Computed values

Bi3AsS3Te3 (Pm) / r2SCAN+D3(BJ) / average As-site bond length (6 nearest neighbors): 2.771 angstrom